When TiIr₃Zn₂ (No. 65) is calculated with r2SCAN meta-GGA, the L* value is 76, the a* (CIELAB colour) is 1, the CIE b* is -2 and the CIE 1976 a,b chroma is 2.
We ran r2SCAN meta-GGA on La₂Ag₄Zn₃Al (No. 115) and found that its L* value is 85, its a* (CIELAB colour) is -2, its CIE b* is 5 and its CIE 1976 a,b chroma is 5.
When Ta5Al (Cmmm) is calculated with r2SCAN meta-GGA, the L* value is 81, the a* (CIELAB colour) is -1, the CIE b* is 6 and the CIE 1976 a,b chroma is 6.
When Ni₃Cu (No. 166) is calculated with r2SCAN meta-GGA, the L* value is 86, the a* (CIELAB colour) is 0.00, the CIE b* is 2 and the CIE 1976 a,b chroma is 2.